Si0.73Ge0.27O2 glass / r²SCAN+rVV10 (remark: a learned potential made the glass; the cells have voids) / Cahill-Pohl minimum thermal conductivity at 300 K: 0.93 W/(m K) / Cahill-Pohl minimum thermal conductivity at high temperature: 1.0 W/(m K) / longitudinal speed of sound: 5.25 km/s / transverse speed of sound: 3.16 km/s